Compound  Symmetry  Theory  Result
NbIrSi  Pnma  DFT (r2SCAN)  unit cell volume (Z = 4) 177.6 Å³
Ba2AgCuAs2  P-6m2  AM05  unit cell volume (6 atoms) 154.6 Å³
Ta3C2S2  P3m1  DFT (r2SCAN)  unit cell volume (7 atoms) 103.5 Å³
Ni2AuPb  Fm-3m  DFT (PBEsol)  unit cell volume 240.0 Å³; number of formula units Z 4
Al4PtFe3  P4/mmm  DFT (r2SCAN)  unit cell volume (8 atoms) 102.4 Å³; volume per atom 12.80 Å³
calcium oxide  -  DFT (PBE)  unit cell volume (Z = 4) 113.3 Å³
Na32Mn7GaO32  P1  r2SCAN+U  unit cell volume (72 atoms) 961.2 Å³
T2-molybdenum borosilicide  -  DFT (r2SCAN)  unit cell volume (Z = 4) 402.2 Å³
BiBaPO6  P312  hybrid DFT (HSE06)  unit cell volume (Z = 1) 130.2 Å³
calcium nitride hydride  Fd-3m  DFT (r2SCAN)  unit cell volume 1018 Å³; number of atoms in the cell 64
Sn2Ag4SrBaS4Se4  P2  PET-OMAD-S (machine-learned potential)  unit cell volume 400.3 Å³; number of atoms in the cell 16
AlMo  Fd-3m  EAM (force field)  unit cell volume 273.5 Å³; number of formula units Z 8
Sn2TiO6  P-31m  SevenNet-0 (machine-learned potential)  unit cell volume (9 atoms) 105.1 Å³; volume per atom 11.67 Å³
CdNi4Ho  F-43m  DFT (r2SCAN)  unit cell volume (Z = 4) 333.8 Å³; volume per atom 13.91 Å³
Zr2Hf2C3Cl2  R-3m  r2SCAN+D4  unit cell volume (hexagonal axes) 424.4 Å³; number of formula units Z 3
barium pernitride  C2/c  DFT (r2SCAN)  unit cell volume 221.6 Å³; number of formula units Z 4